Calculated properties

At the PBEsol+DMFT level, Ba1 Ni1 (space group P6_3/mmc) shows an electronic specific heat coefficient of 3.676 mJ/(mol K²).
According to PBEsol+DMFT, NbSi2 (space group Cmcm) has an electronic specific heat coefficient of 3.189 mJ/(mol K²). As measured, NbSi2 (P6222) has a Sommerfeld coefficient of 3.45 mJ/(mol K²) (low-temperature specific heat).
At the PBEsol+DMFT level, Pd3 V1 (space group Pm-3m) (biaxially strained by +0.8% in the (111) plane) (remark: not the ground state) shows an electronic specific heat coefficient of 74.48 mJ/(mol K²).
According to PBEsol+DMFT, Al5 Co2 Ir1 Ni2 (space group R3m) has an electronic specific heat coefficient of 24.97 mJ/(mol K²).
According to PBEsol+DMFT, N3 Sc1 Ti2 (space group P-3m1) (lattice parameters set to ScHf2N3 values) has an electronic specific heat coefficient of 7.080 mJ/(mol K²).
According to PBEsol+DMFT, Al1 Ru1 Y2 (space group P4/mmm) has an electronic specific heat coefficient of 4.776 mJ/(mol K²).
According to PBEsol+DMFT, L12 TiCo3 (space group Pm-3m) (biaxially strained by +1.5% in the (110) plane) has an electronic specific heat coefficient of 24.168 mJ/(mol K²).
At the PBEsol+DMFT level, Sc3FeO (space group Pm-3m) (-1.5% biaxial strain in the (111) plane) shows an electronic specific heat coefficient of 65.25 mJ/(mol K²).
At the PBEsol+DMFT level, Mo1 N2 Zr1 (space group P4/mmm) shows an electronic specific heat coefficient of 8.224 mJ/(mol K²).
At the PBEsol+DMFT level, Ca3ZrTiRuO9 (space group Amm2) shows an electronic specific heat coefficient of 45.73 mJ/(mol K²).
At the PBEsol+DMFT level, Ni2 P2 Sr1 (space group I4/mmm) shows an electronic specific heat coefficient of 8.035 mJ/(mol K²).
According to PBEsol+DMFT, Br6 Mo1 Rb1 (space group R-3m) has an electronic specific heat coefficient of 54.312 mJ/(mol K²).